Calculated properties

PET-MAD, harmonic, on a structure that the potential relaxed and DFT didn't predicts that orthorhombic Ni₅B₃ (space group Cmcm) has a minimum optical mode frequency at Γ from a machine-learning force field (MLFF, imaginary modes negative) of 102 cm⁻¹, a MLIP highest zone-center phonon frequency without the non-analytical correction of 708 cm⁻¹, a lowest vibrational wavenumber among modes that double the unit cell (machine-learned force field, negative when imaginary) of 53 cm⁻¹, a most negative phonon frequency (MLIP, 0 if no imaginary modes) of 0 cm⁻¹, a phonon ω_max (MLIP) of 722 cm⁻¹ and an average phonon frequency from a machine-learning interatomic potential of 326 cm⁻¹. a learned potential, harmonic, on a structure that the potential relaxed and DFT didn't predicts that rhombohedral SF₇B (space group R3) has a minimum optical mode frequency at Γ from a machine-learning force field (MLFF, imaginary modes negative) of 63 cm⁻¹, a MLIP highest zone-center phonon frequency without the non-analytical correction of 1182 cm⁻¹, a lowest vibrational wavenumber among modes that double the unit cell (machine-learned force field, negative when imaginary) of 15 cm⁻¹, a most negative phonon frequency (MLIP, 0 if no imaginary modes) of 0 cm⁻¹, a phonon ω_max (MLIP) of 1238 cm⁻¹ and an average phonon frequency from a machine-learning interatomic potential of 436 cm⁻¹. PET-MAD, harmonic, on a structure that the potential relaxed and DFT didn't predicts that Zn3InN3 (space group R3m) has a minimum optical mode frequency at Γ from a machine-learning force field (MLFF, imaginary modes negative) of 74 cm⁻¹, a MLIP highest zone-center phonon frequency without the non-analytical correction of 612 cm⁻¹, a lowest vibrational wavenumber among modes that double the unit cell (machine-learned force field, negative when imaginary) of 47 cm⁻¹, a most negative phonon frequency (MLIP, 0 if no imaginary modes) of 0 cm⁻¹, a phonon ω_max (MLIP) of 639 cm⁻¹ and an average phonon frequency from a machine-learning interatomic potential of 295 cm⁻¹. a learned potential, harmonic, on a structure that the potential relaxed and DFT didn't predicts that orthorhombic Nb₃Li (space group Cmme) has a minimum optical mode frequency at Γ from a machine-learning force field (MLFF, imaginary modes negative) of 13 cm⁻¹, a MLIP highest zone-center phonon frequency without the non-analytical correction of 323 cm⁻¹, a lowest vibrational wavenumber among modes that double the unit cell (machine-learned force field, negative when imaginary) of 2 cm⁻¹, a most negative phonon frequency (MLIP, 0 if no imaginary modes) of 0 cm⁻¹, a phonon ω_max (MLIP) of 391 cm⁻¹ and an average phonon frequency from a machine-learning interatomic potential of 171 cm⁻¹.